| crystal | space group | method | remark | result |
|---|---|---|---|---|
| CdZnTe2 | No. 156 | r2SCAN | - | unit cell volume 254.8 Å³; number of formula units Z 2 |
| W5Ru3 | No. 6 | PBEsol | - | unit cell volume 120.4 Å³; number of formula units Z 1 |
| Na3LiFeH6 | No. 167 | r²SCAN+rVV10 | - | unit cell volume (hexagonal axes, Z = 6) 650.8 Å³ |
| Co2ZnGe2 | P-3m1 | HSE06 | - | unit cell volume 65.63 Å³; number of atoms in the cell 5 |
| KRhS2 | R-3m | PBEsol | - | unit cell volume (hexagonal axes, Z = 3) 277.6 Å³ |
| MgSnSb2 | No. 122 | BEEF-vdW | - | unit cell volume (Z = 4) 583.0 Å³ |
| CaIr2O6 | No. 162 | MACE-MPA-0 (machine-learned potential) | - | unit cell volume (9 atoms) 122.2 Å³ |
| β-Ta | No. 136 | spline MEAM (force field) | - | unit cell volume (30 atoms) 555.4 Å³ |
| beta-GaN | - | r2SCAN | - | unit cell volume (8 atoms) 91.46 Å³ |
| ZrTaSTe3 | No. 156 | r²SCAN+D3(BJ) | - | unit cell volume (6 atoms) 159.7 Å³; volume per atom 26.61 Å³ |
| TaSeS2 | No. 11 | vdW-DF3-opt2 | - | unit cell volume 309.9 Å³; number of atoms in the cell 16 |
| ordered Sn0.25Ge0.5Si0.25Te2 | No. 81 | PBEsol | doubtful: it relaxed to a cell whose proportions differ from the given one's by over 8% | unit cell volume 401.2 Å³; number of atoms in the cell 12 |
| AuInO2 | P63/mmc | MACE-MPA-0 (machine-learned potential) | - | unit cell volume 124.5 Å³; number of formula units Z 2; volume per atom 15.56 Å³ |
| Sr4Sn2Se9 | No. 55 | r²SCAN+rVV10 | - | unit cell volume 1664 Å³; number of formula units Z 4; volume per atom 27.73 Å³ |
| InN | - | r²SCANh | - | unit cell volume (4 atoms) 61.76 Å³ |
| NaGeNO | No. 29 | PBEsol | - | unit cell volume 210.7 Å³; number of formula units Z 4 |
| YScGe2 | No. 38 | r²SCAN+SOC | - | unit cell volume (Z = 2) 167.8 Å³; volume per atom 20.98 Å³ |
| CoPdZrO6 | P21/c | r²SCAN+U | - | unit cell volume 365.8 Å³; number of atoms in the cell 36; volume per atom 10.16 Å³ |
| HgCdTe2 | P3m1 | vdW-DF3-opt1 | - | unit cell volume (8 atoms) 240.0 Å³ |
| double perovskite La2MnFeO6 | No. 14 | r²SCAN+U | - | unit cell volume 244.4 Å³; number of formula units Z 2 |
| ZrGaAl | P4/nmm | PBEsol | - | unit cell volume 105.3 Å³; number of atoms in the cell 6 |
| ScMnPd6 | No. 123 | LDA | - | unit cell volume 114.7 Å³; number of atoms in the cell 8 |
| MoWSe6 | P4mm | PBE | - | unit cell volume 301.8 Å³; number of formula units Z 1; volume per atom 37.72 Å³ |
| Cu3BiO4 | P63/mmc | r²SCAN+D3(BJ) | - | unit cell volume 214.7 Å³; number of atoms in the cell 16; volume per atom 13.42 Å³ |